Task: estimate the PBEsol+DMFT result for 1T-MnSe2 (P-3m1).
Answer: largest paramagnetic-state d-shell local moment at long times 3.117 Bohr magnetons and maximum instantaneous local moment of a d shell 3.361 Bohr magnetons